Hf2Ni4Sb4Zr [I-42m], temp. 600 K | r2SCAN meta-GGA | lattice thermal conductivity along the a axis within a single 100 nm grain: 2.9 W/(m K) | intragranular κ_lat along the b axis (grain size 100 nm): 2.9 W/(m K) | lattice contribution to the thermal conductivity along c within one grain of size 100 nm: 2.6 W/(m K)
PdPt4S8 [R-3m], temp. 300 K | r2SCAN meta-GGA (remark: metallic, and in good metals electrons carry most of the heat; the lattice part leaves out scattering by electrons, so may be too high) | lattice thermal conductivity along the a axis within a single 100 nm grain: 2.8 W/(m K) | intragranular κ_lat along the b axis (grain size 100 nm): 2.8 W/(m K) | lattice contribution to the thermal conductivity along c within one grain of size 100 nm: 0.57 W/(m K)
ordered MgTe0.8Se0.2 [P3m1], temp. 300 K | r2SCAN+rVV10 | lattice thermal conductivity along the a axis within a single 100 nm grain: 4.9 W/(m K) | intragranular κ_lat along the b axis (grain size 100 nm): 4.9 W/(m K) | lattice contribution to the thermal conductivity along c within one grain of size 100 nm: 2.0 W/(m K)
BCa3N3 [P6_3/m], temp. 600 K | r2SCAN meta-GGA | lattice thermal conductivity along the a axis within a single 100 nm grain: 2.9 W/(m K) | intragranular κ_lat along the b axis (grain size 100 nm): 2.9 W/(m K) | lattice contribution to the thermal conductivity along c within one grain of size 100 nm: 3.8 W/(m K)